Calculated properties

compound & space group & theory & result \\
\hline
NbSbO5 & Cc & MACE-MPA-0 (machine-learned potential) & volume of the unit cell 347.3 Å³; number of formula units Z 4 \\
VB$_3$ & C2/m & r2SCAN+rVV10 & cell volume (Z = 4) 122.9 Å³ \\
C$_{10}$H$_8$N$_2$O$_2$S$_2$Sn & P$\bar{1}$ & r2SCAN+rVV10 & cell volume 593.5 Å³; number of formula units Z 2 \\
BaSrCd$_2$ & R3m & HSEsol & conventional cell volume (hexagonal axes) 495.1 Å³; number of formula units Z 3 \\
ordered ScSe$_{0.5}$S$_{0.5}$ & R3m & DFT (r2SCAN) & cell volume (hexagonal axes, 12 atoms) 228.1 Å³ \\
orthorhombic Sc2ZnB6 & No. 55 & DFT (r2SCAN) & volume of the conventional unit cell 345.6 Å³; number of formula units Z 4; volume per atom 9.600 Å³ \\
wurtzite CdS & P63mc & DFT (r2SCAN) & unit cell volume 102.1 Å³; number of atoms in the cell 4 \\
xenotime HoPO$_4$ & - & DFT (r2SCAN) & cell volume (Z = 4) 282.5 Å³ \\